First-principles data

## monoclinic Sr2Ge2SeS3 (space group P2_1, No. 4)
r2SCAN+rVV10 results
magnetic moment per formula unit: 0.00 μB

## monoclinic Co4Fe5Ge3O16 (space group Cm, No. 8)
r2SCAN+U results
remark: the magnetic order is undecided
magnetic moment: 24.00 μB per formula unit

## wollastonite (CaSiO3) (space group P-1)
HSE06 results
total magnetic moment: 0.00 μB per formula unit

## monoclinic Y10C4I11 (space group C2/m, No. 12)
r2SCAN+rVV10 results
net moment per formula unit: 0.00 μB

## HfFe6Si6 (space group P6/mmm)
PW91 results
remark: not the ground state
total spin moment: 7.76 μB per formula unit

## BeCo (space group Pm-3m)
PBEsol results
magnetic moment: 0.38 μB per formula unit

## BaAg2TiS4 (space group I-42m)
r2SCAN+rVV10 results
magnetic moment: 0.00 μB/formula unit

## rhombohedral Co2Cu3 (space group R-3m, No. 166)
optB88-vdW results
remark: other calculations of this phase find no net moment
total spin moment per formula unit: 3.03 μB

## hexagonal Y3Ni2MnAl3 (space group P-62m, No. 189)
r2SCAN results
remark: another spin order may be lower
total spin moment per formula unit: 3.60 μB

## trigonal Hf2PNS (space group P-3m1, No. 164)
r2SCAN+rVV10 results
total magnetic moment: 0.00 μB/formula unit

## Co2Cu2Al (space group I4/mmm)
BEEF-vdW results
remark: another spin order may be lower
magnetic moment: 1.27 μB per formula unit

## orthorhombic LiVO(PO4) (space group Pnma, No. 62)
r2SCAN+U results
net moment: 0.00 μB/formula unit

## trigonal Ni2Cr2Se5 (space group P3, No. 143)
r2SCAN+rVV10 results
remark: the magnetic order is undecided
net moment: 5.01 μB per formula unit

## triclinic VSb3O6(SO4)4 (space group P1, No. 1)
r2SCAN+rVV10 results
total magnetic moment per formula unit: 0.00 μB

## BaNi2Si2O7 (space group I4/mmm)
PBEsol results
remark: not the ground state
magnetic moment: 3.98 μB/formula unit

## orthorhombic Ir2VO7 (space group Pnma, No. 62)
r2SCAN+rVV10 results
magnetic moment: 0.00 μB per formula unit

## TiVO4(OH) (space group P21/c)
r2SCAN+U results
magnetic moment: 0.00 μB per formula unit

## cubic V3Sn (space group Pm-3n, No. 223)
r2SCAN results
magnetic moment: 0.00 μB/formula unit

## orthorhombic GeSi7C8 (space group Pmm2, No. 25)
r2SCAN results
magnetic moment: 0.00 μB/formula unit

## orthorhombic CuPdO2 (space group Pmmm, No. 47)
r2SCAN results
magnetic moment: 0.00 μB per formula unit

## Mn3Rh12Ir (space group P4/mmm)
r2SCAN results
magnetic moment: 0.00 μB/formula unit

## Pt2InBi (space group P-6m2)
r2SCAN results
net moment: 0.00 μB per formula unit

## hexagonal Ti6Ge (space group P-6m2, No. 187)
r2SCAN results
net magnetic moment: 0.15 μB/formula unit

## trigonal Ti2TaV3C4 (space group P-3m1, No. 164)
PBEsol results
remark: another spin order may be lower
net moment: 1.76 μB per formula unit

## orthorhombic Al4GeC2 (space group Cmcm, No. 63)
r2SCAN results
total magnetic moment per formula unit: 0.00 μB

## monoclinic CsScP2Se6 (space group Cm, No. 8)
r2SCAN+rVV10 results
magnetic moment: 0.00 μB per formula unit

## trigonal Ba7ScTa16O48 (space group P-31m, No. 162)
r2SCANh results
remark: the magnetic order is undecided
net magnetic moment per formula unit: 1.00 μB

## B2 USb
LDA results
magnetic moment: 2.5 μB per formula unit

## cubic Cs2NaTlF6 (space group Fm-3m, No. 225)
r2SCAN+rVV10 results
net moment per formula unit: 0.00 μB

## orthorhombic BaThO3 (space group Imma, No. 74)
r2SCAN+rVV10 results
net moment: 0.00 μB per formula unit

## Rb2NiAs2 (space group Cmcm)
r2SCAN results
magnetic moment per formula unit: 0.00 μB

## orthorhombic Fe5Ni6Si (space group Pmmm, No. 47)
r2SCAN results
magnetic moment: 17.30 μB/formula unit